We ran r²SCAN+rVV10 on bilayer TaRhTe4 and found that its normal stiffness is 54.8 GPa/nm, its shear stiffness is 18.8 GPa/nm and its gap between the layers' outermost nuclei is 2.771 Å.

When Cu2O(SeO3) (space group P213) is calculated with r2SCAN meta-GGA, the vibrational free energy (50 K) is 63 meV/atom, the vibrational free energy (100 K) is 61 meV/atom, the vibrational free energy (200 K) is 49 meV/atom, the vibrational free energy (298 K) is 30 meV/atom, the vibrational free energy (600 K) is -65 meV/atom and the vibrational free energy (1000 K) is -247 meV/atom.

When Zn$_{2}$Ni$_{4}$HfGe (space group #123) is calculated with HSE06 hybrid DFT, the density of states within about 0.2 eV of the Fermi level is 0.287 states/eV per atom, the shear modulus (Hill average) is 58.40 GPa, the Young's modulus (Hill average) is 156.3 GPa, the elastic constant C11 is 272.1 GPa, the elastic constant C12 is 74.89 GPa and the elastic constant C13 is 135.1 GPa.

When InMgSc$_{2}$N (space group #123) is calculated with r2SCAN meta-GGA, the interband ε2 (0.5 eV) is 34, the interband ε2 (0.75 eV) is 21, the interband ε2 (1 eV) is 16, the interband ε2 (1.25 eV) is 17, the interband ε2 (1.5 eV) is 16 and the interband ε2 (2 eV) is 15.

When ordered Mg$_{0.25}$Hg$_{0.75}$S (space group #160) is calculated with r2SCAN meta-GGA, the hole mass (harmonic mean over directions) is 0.152 m_e.

We ran r²SCAN+rVV10 on InCdDyCl$_{6}$ (space group #163) and found that its distance to the next valence band is 0.33 eV.

When Sc3CuAg2 (space group P4/mmm) is calculated with r2SCAN meta-GGA, the width of hyperbolic range is 0.00 eV and the mean interband ε2 from 800 to 2500 nm is 19.

When tetragonal titanium aluminide (110) grown on rhombohedral indium monoselenide (0001) is calculated with r²SCAN+rVV10 (remark: this method failed a lab check: work of separation), the work of separation is 1.18 J/m².

We ran HSE06 hybrid DFT on a (10-14)-oriented surface of Cr$_{2}$ZnSrO$_{8}$ (space group #148) (outermost layer O, subsurface O, O, O and SrZnCr$_{2}$, from the bulk band edges) and found that its surface electron affinity is 4.95 eV.

We ran r2SCAN meta-GGA on Sc$_{2}$AsTe (space group #194) and found that its elastic constant (C11) is 140 GPa, its elastic constant (C12) is 44.7 GPa, its elastic constant (C13) is 53.0 GPa, its elastic constant (C33) is 141 GPa and its elastic constant (C44) is 67.6 GPa.

When the point defect Fe$_\text{Si}$ in melt-quenched amorphous O$_{0.6667}$Si$_{0.3333}$ (arithmetic mean over sites) is calculated with HSE06 hybrid DFT (remark: this method missed its lab check; a learned potential made the glass; HSE06 spreads holes too much in silica), the vertical level above valence band (charge -2 to -1) is 5.49 eV and the vertical level below conduction band (charge -2 to -1) is 2.00 eV.

When Rb2TlBaBr5 (space group Cmc21) is calculated with r²SCAN+rVV10, the mean Bader charge (Rb) is 0.86 e, the mean Bader charge (Tl) is 0.63 e, the mean Bader charge (Ba) is 1.55 e and the mean Bader charge (Br) is -0.78 e.

When Ga2S3 (space group Imm2) (at 300 K) is calculated with r2SCAN meta-GGA, the cubic forces at classical thermal displacements percent of harmonic is 18, the four phonon percent of heat carrying phonons scattering is 12 and the tunnelling percent of conductivity is 1.

When ordered CuIn$_{0.5}$Al$_{0.5}$S$_{1.5}$Te$_{0.25}$Se$_{0.25}$ (space group #1) is calculated with DFT (PBEsol), the volume is 20.7 Å³/atom.

When InBa$_{2}$F$_{8}$ (space group #12) is calculated with r2SCAN meta-GGA, the gap slope with pressure is -50.4 meV/GPa, the theoretical gap slope with log volume is 2.44 eV, the theoretical least direct gap slope with log volume is 2.71 eV, the log moment slope with log volume is 0.03 and the hydrostatic bulk modulus is 48.4 GPa.

When ZnAuBa$_{2}$ (space group #123) is calculated with r2SCAN meta-GGA, the states at Fermi level with spin-orbit coupling is 1.03 per eV per atom.

When InGa2AlO6 (space group C2/c) is calculated with r2SCAN meta-GGA, the theoretical band gap is 2.75 eV.

We ran r²SCAN with HSE06 band edges on the point defect F$_\text{O}$ in rutile HfO$_{2}$ (space group #136) and found that its emission width at 300 K (hole capture at charge 0) is 0.63 eV.

When Pb substituting for Zr in rock-salt ZrC (space group Fm-3m) (1 in 16) is calculated with optB88-vdW (remark: doubtful: it includes the strain energy of another functional's geometry), the substitution energy is 7.76 eV.

We ran PET-OMAD-S+D3(BJ) (machine-learned potential) on ordered Bi$_{2}$Te$_{2.25}$S$_{0.75}$ (space group #6) and found that its shear modulus (Hill average) is 12.99 GPa, its Young's modulus (Hill average) is 34.07 GPa, its highest zone-centre vibration of the computed cell is 231.3 cm⁻¹, its energy of mixing from Bi2S3 and Bi2Te3 in the Pnma structure is 37.65 meV/atom and its Poisson's ratio (Hill average) is 0.311.

We ran r²SCAN+SOC on BaCaPb (space group Pnma) (remark: The undoped crystal's own electrons and holes change the coefficient by 10 μV/K or more up to 10¹⁹ per cm³ at 600 K and up to 10²⁰ at 900 K, and the second set's often at heavier doping and lower temperature too. Those values, of which some even have their sign reversed, hang on the gap, and on giving electrons and holes the same relaxation time. r2SCAN usually makes a gap too narrow) and found that its undoped Seebeck coefficient (300 K) is -200 μV/K, its undoped Seebeck coefficient (600 K) is -129 μV/K and its undoped Seebeck coefficient (900 K) is -99 μV/K.

When AlAg$_{3}$F$_{8}$ (space group #1) is calculated with r2SCAN meta-GGA, the formation energy is -2.08 eV/atom.

When InVO2 (space group R-3m) (+4.5% shear strain between [0001] and [1-100]) is calculated with HSE06 hybrid DFT, the magnetic moment is 0.50 μB/atom.

We ran PET-MAD-S 1.6+D3(BJ) (machine-learned potential) on ordered Mg$_{0.25}$Cd$_{0.75}$S$_{0.5}$Te$_{0.5}$ (space group #8) and found that its formation energy is -0.86 eV/atom.

When Y4Sb3Se (space group Cmmm) is calculated with r²SCAN+rVV10, the plasma frequency is 3.61 eV, the rms Fermi velocity is 7.64 ×10⁵ m/s, the resistivity times mean free path is 28.9 ×10⁻¹⁶ Ω m², the lowest plasma frequency is 3.59 eV, the highest plasma frequency is 3.63 eV and the resistivity times mean free path along best axis is 28.4 ×10⁻¹⁶ Ω m².

When ordered Cd$_{0.5}$Zn$_{0.5}$Te (space group #115) is calculated with HSE06+D3, the theoretical band gap is 1.94 eV.

When Zn$_{5}$Hg$_{2}$Se$_{5}$ (space group #6) (gap: HSE06) is calculated with Meep, on r²SCAN+rVV10, the mask's difference in best focus between two pitches is 6.4 nm and the contrast of the mask's dense lines is 94.9 %.

When a (1 1 0)-oriented surface of AuSrBaAs (space group #216) (outermost layer AuSrBaAs, subsurface AuSrBaAs) is calculated with r²SCAN+rVV10, the outer atoms move out from slab middle (Ba) is 0.13 Å, the outer atoms move out from slab middle (Sr) is -0.15 Å, the outer atoms move out from slab middle (Au) is -0.08 Å and the outer atoms move out from slab middle (As) is -0.10 Å.

When Sn$_{7}$Ge$_{3}$PbSi (space group #156) (external pressure of 3 GPa) is calculated with DFT (PBEsol), the lowest optical phonon at the zone centre (negative if imaginary) is 22.23 cm⁻¹.

When V$_{5}$Ta$_{5}$Ge$_{6}$ (space group #38) is calculated with r2SCAN meta-GGA, the magnetic moment is 0.00 μB/atom.

When Pm2Hf2O7 (space group Fd-3m) is calculated with r²SCAN shifted to the HSE06 gap (remark: 4f levels left out), the refractive index at long wavelengths is 2.00, the electronic permittivity is 4.00, the refractive index at 589 nm is 2.03, the Abbe number is 45, the onset of direct absorption at 1 per μm is 6.19 eV and the theoretical onset above band gap is 0.82 eV.

We ran HSE06+SOC on the interface of Si$_{0.34375}$Ge$_{0.65625}$ with Ge$_{0.9375}$Sn$_{0.0625}$ on Ge(001) and found that its electron barrier from the first layer into the second is 0.137 eV, its hole barrier from the first layer into the second is -0.329 eV, its theoretical first layer's gap is 0.737 eV and its theoretical second layer's gap is 0.546 eV.